Computed values

Calculations on Cu3 Ti1 Zn1 (Cmcm, No. 63) with r²SCAN yield a resistivity times mean free path along worst axis of 38.8 ×10⁻¹⁶ Ω m².

Calculations on Ca2Ni3CuSb4 (P-4m2) with r²SCAN yield a states at the Fermi level of 0.42 per eV per atom.

Calculations on Au1 Cl3 (P2$_{1}$/c, No. 14) with SCAN yield a formation energy of -0.46 eV per atom. As measured, Au1 Cl3 (P21/c) has a formation enthalpy of -117.6 kJ/mol (298.15 K).

With r²SCAN+U, we obtain for CrRhSbO6 (P42nm) a net magnetic moment of 0.22 μB per atom.

With r²SCAN, we obtain for Ga1 Hf2 Mn1 (P4/mmm, No. 123) a reflectance (450 nm) of 56 %, a reflectance (550 nm) of 55 %, a reflectance (633 nm) of 56 % and a reflectance (650 nm) of 56 %.

Calculations on Al3 Fe8 (R-3m, No. 166) with r²SCAN yield a theoretical band gap of 0.00 eV.

Calculations on LaV2Al20 (Fd-3m) with rev-vdW-DF2 yield a net magnetic moment of 0.00 μB per atom.

With r²SCAN, we obtain for Cu1 Ni1 Rh8 (P4/mmm, No. 123) (1/1 superlattice) a formation energy of 0.04 eV per atom.